crystal & symmetry & functional & net moment [μB per atom] \\
\hline
D03 Fe3Ga & Fm-3m & r2SCAN meta-GGA & 1.93 \\
manganese platinum oxide (Mn2PtO6) & P21212 & r2SCAN+U & 0.00 \\